When cubic Sr₆TaO₈ (Fm-3m) is calculated with DFT (r2SCAN), the bulk modulus of elasticity is 88 GPa. When rhombohedral Ca₃(AsO₄)₂ (R-3m) is calculated with DFT (r2SCAN), the bulk modulus of elasticity is 104 GPa. When LaSbTe (P4/nmm) is calculated with r²SCAN+rVV10 (remark: In frozen waves, with the same functional and other k-points, the mode nearest to the one at 112i cm⁻¹ lies at 67i, so that frequency is doubtful), the bulk modulus of elasticity is 60 GPa.